Simulation summary

Calculations on VNiPt₂ (I4/mmm, tetragonal) with DFT-r2SCAN yield an optical reflectivity R at 450 nm of 69 %, an optical reflectivity R at 550 nm of 66 %, an optical reflectivity R at 633 nm of 62 % and an optical reflectivity R at 650 nm of 62 %.